Calculated properties

cubic SrZrO3 (Pm-3m) by PET-OMat-S (machine-learned potential) → unit cell volume (5 atoms) 72.68 Å³
NaBiTi2O6 (Amm2) by r2SCAN → unit cell volume 477.6 Å³, number of atoms in the cell 40